We ran PBE on Al3P3N8 (space group R-3m, no. 166) and found that its theoretical density is 3.99 g cm⁻³, its formation energy ΔE_cp relative to the most competing phases is 156 meV atom⁻¹ and its cohesive energy is 5.08 eV atom⁻¹. When RbLiLu2O4 (space group R3m, no. 160) is calculated with r2SCANh, the calculated VBM–CBM gap is 4.55 eV. When LaThN2I (space group I4mm) (temperature: 300) is calculated with r2SCAN+rVV10, the r2SCAN-BTE phonon thermal conductivity at 300 K, maximised over all directions is 9.39 W/(m·K), the lattice thermal conductivity along the least conductive direction at 300 K (dispersion-corrected r2SCAN) is 0.88 W/(m·K), the lattice thermal conductivity anisotropy κ_max/κ_min at 300 K (dispersion-corrected r2SCAN) is 10.6, the isotopically pure average lattice thermal conductivity at 300 K (r2SCAN, BTE) is 6.56 W/(m·K), the mean fractional phonon linewidth ⟨Γ/ω⟩ at T = 300 K from vdW-corrected r²SCAN is 1.4 % and the wave-like tunneling fraction of the lattice thermal conductivity at 300 K from the Boltzmann transport equation with r2SCAN is 1 %. We ran PBE on Sr2ZnF6 (space group I4/mmm, no. 139) and found that its mean atomic volume is 14.4 A^3/atom. We ran r²SCAN on UNi (space group Fd-3m, no. 227) and found that its calculated VBM–CBM gap is 0.00 eV. When BaB6 (space group Pm-3m, no. 221) is calculated with PBE (remark: without LO-TO splitting), the ω_max(Γ) is 1101 cm-1. When HfTaH4 (space group P4/mmm, no. 123) is calculated with phonons alone in PBEsol, at 300 K, the 300 K mean free path of conduction electrons is 5.2 nm. When Ca2MgPd2 (space group Immm, no. 71) is calculated with r²SCAN, the B_0 is 59 GPa.